Crystal; Space group; Functional; Remark; Result
Mn5Mo2; I4/mmm; HSE03; another spin order may be lower; net moment per formula unit 20.68 μB
Ba2LiN4Os; P21/m; DFT (r2SCAN); -; total magnetic moment per formula unit 0.00 μ_B